With GGA-PBEsol, we obtain for tetragonal zinc silicate [I-42d] a cell volume of 318.4 Å³ and a number of formula units Z of 4. With PBE+U, we obtain for Gd2CoSi2 [C2/m] a unit cell volume (Z = 4) of 389.6 Å³ and a volume per atom of 19.48 Å³. With vdW-DF-cx, we obtain for RbRhSnBr6 [R3, #146] a unit cell volume (hexagonal axes, Z = 3) of 795.4 Å³. With r²SCAN, we obtain for rock-salt magnesium sulphide [Fm-3m] a unit cell volume of 140.9 Å³ and a number of formula units Z of 4. With GGA-PBE, we obtain for monoclinic Nb<sub>3</sub>S<sub>5</sub> [Cm] a cell volume of 589.4 Å³ and a number of formula units Z of 4. Calculations on monazite-type strontium selenate with GGA-PBEsol yield a unit cell volume (Z = 4) of 346.3 Å³. Calculations on cubic Co<sub>2</sub>Mn [Fd-3m] with WC yield a volume of the unit cell of 282.2 Å³ and a number of atoms in the cell of 24. With r²SCAN+rVV10, we obtain for trigonal As<sub>3</sub>CaLa<sub>2</sub> [P-3m1] a unit cell volume (6 atoms) of 171.8 Å³. Calculations on hexagonal LuN<sub>2</sub>Nb [P6<sub>3</sub>/mmc] with r²SCAN yield a cell volume V of 93.62 Å³ and a number of formula units Z of 2. Calculations on monoclinic ordered GeSe<sub>0.875</sub>S<sub>0.125</sub> [Cc] with optB86b-vdW yield a volume of the conventional unit cell of 1521 Å³, a number of atoms in the cell of 64 and a volume per atom of 23.77 Å³. Calculations on monoclinic BiS<sub>6</sub>SbY<sub>2</sub> [Pm] with SevenNet-0 (machine-learned potential) yield a unit cell volume (10 atoms) of 240.6 Å³ and a volume per atom of 24.06 Å³. Calculations on trigonal BaO<sub>6</sub>PbSnSr [P3m1] with GGA-PBE yield a unit cell volume (Z = 1) of 192.3 Å³ and a volume per atom of 19.23 Å³.